{"compound": "CrSnSbO6", "space_group": "P-31c", "method": "r²SCAN+U shifted to the HSE06 gap", "index of refraction at 589 nm for light polarized perpendicular to the c-axis": 2.12, "nc(589 nm)": 2.01}